* Ta4V2C3As3 (C2/c): r2SCAN single-crystal elastic constant C44 168 GPa, single-crystal elastic constant C55 169 GPa, single-crystal elastic constant C66 118 GPa, single-crystal elastic constant C15 3.6 GPa, single-crystal elastic constant C25 3.8 GPa, single-crystal elastic constant C35 4.5 GPa
* Ba8Rh3Pt (R-3m, No. 166): r²SCAN+rVV10 average interband ε₂ between 800 and 2500 nm 13